DFT results

Crystal; Space group; System; Functional; Superconducting temperature by isotropic Eliashberg theory in r2SCAN, with any correction for spin-orbit coupling [K]
C5 Nb1 Ti5; Cm, No. 8; spin-orbit: if heavy; isotropic Eliashberg theory in r²SCAN; 0.0
In3 Y2; Fdd2, No. 43; -; isotropic Eliashberg theory in r²SCAN; 0.4